Computed values

CaSc4Zn5 (P4/mmm) was studied in r2SCAN meta-GGA (remark: metallic, and in good metals electrons carry most of the heat), where its Pugh ratio (K/G) equals 1.54, its longitudinal wave velocity equals 5.29 km s⁻¹, its shear wave velocity equals 3.12 km s⁻¹, its mean sound velocity v_m equals 3.46 km s⁻¹, its θ_D equals 383 K and its theoretical minimum κ_L equals 0.89 W/m·K. Within r²SCAN+rVV10, RbK2TlBr4 (P2/m) is found to have a Pugh ratio (K/G) of 2.25, a longitudinal wave velocity of 2.72 km s⁻¹, a shear wave velocity of 1.44 km s⁻¹, a mean sound velocity v_m of 1.61 km s⁻¹, a θ_D of 144 K and a theoretical minimum κ_L of 0.28 W/m·K. Within r2SCAN meta-GGA, RbSr4(BO3)3 (Ama2) is found to have a Pugh ratio (K/G) of 1.87, a longitudinal wave velocity of 5.73 km s⁻¹, a shear wave velocity of 3.20 km s⁻¹, a mean sound velocity v_m of 3.56 km s⁻¹, a θ_D of 445 K and a theoretical minimum κ_L of 1.2 W/m·K. Within r2SCAN meta-GGA, AgMgPO4 (P-1) is found to have a Pugh ratio (K/G) of 1.86, a longitudinal wave velocity of 5.01 km s⁻¹, a shear wave velocity of 2.80 km s⁻¹, a mean sound velocity v_m of 3.12 km s⁻¹, a θ_D of 410 K and a theoretical minimum κ_L of 1.2 W/m·K.